crystal, space group, case, functional, remark, electron effective mass m* [m_0], experimental value
Sr6MnO8, Fm-3m, -, r²SCAN+U, -, 1.50, -
C14H20BClFeOSn, No. 2, -, r²SCAN+rVV10, -, 4.10, -
vanadium gallium fluoride (VGaF3), No. 221, -, r²SCAN, -, 0.50, -
KSnSe2S, P-1, -, LDA, -, 0.48, -
TiNiSi, F-43m, -, r²SCAN, -, 0.96, -
intermetallic MgTiRhAl, No. 216, -, r²SCAN, -, 1.50, -
SrZrTeO6, No. 149, under an applied pressure of 3 GPa, HLE17, -, 0.81, -
Li2AlGaSSe3, No. 1, -, GGA-PBEsol, -, 0.28, -
Ca2Zn3O5, R-3m, -, r²SCAN, -, 0.32, -
B2NP, No. 122, -, LAK, -, 0.40, -
rubidium potassium lithium arsenide (RbK4LiAs2), No. 166, -, r²SCAN, -, 0.18, -
Ba3AsCl3, No. 221, -, N12, -, 0.44, -
cesium sodium aluminum fluoride (Cs2NaAlF6), No. 225, -, r²SCAN, -, 0.47, -
potassium sodium dysprosium chloride (KNa2DyCl6), No. 146, -, r²SCAN+rVV10, -, 9.30, -
AgAlSnS4, C2, on the lattice of AgAlGeS4, GGA-PBEsol, -, 0.26, -
AlPOTeSe2, No. 1, -, GGA-PBEsol, -, 0.87, -
Na2CuAsSe4, No. 121, -, v2-sregTM, doubtful: the gap is so narrow that the bands may be inverted, 0.16, -
P, R-3m, at 6 GPa, HSE06+D3, -, 0.21, "P (black phosphorus, Cmce) at ambient pressure: electron mass = 0.38 m_e (single crystal, cyclotron mass, field perpendicular to ab plane, 10.4 meV, cyclotron resonance)"
C6H6In2F2Se4, P-1, at 1 GPa, r²SCAN+D3(BJ), -, 0.68, -
Zr3GeO8, No. 215, -, mBJ, -, 3.46, -
V3SI3Br4, No. 8, -, r²SCAN+U+rVV10, -, 7.10, -
MnScInBr6, P312, -, r²SCAN+U+rVV10, -, 4.50, -
double perovskite La2ZnMnO6, -, -, r²SCAN+U, -, 2.20, -
yttrium scandium indium nitride (YSc2In3N6), No. 156, -, GGA-PBEsol, -, 0.50, -